| Crystal | Space group | Case | Functional | Sommerfeld coefficient [mJ/(mol K²)] |
|---|---|---|---|---|
| CuClI | P-1 | P-1 order with 62% unlike pairs | PBEsol+DMFT | 2.298 |